DFT results

Sc3SnCN (space group P-3m1)
functional: DFT (r2SCAN)
spin polarisation of current: 0.0 %

PaPuBr6 (space group No. 12)
functional: r2SCAN+rVV10
spin polarisation of current: 100 %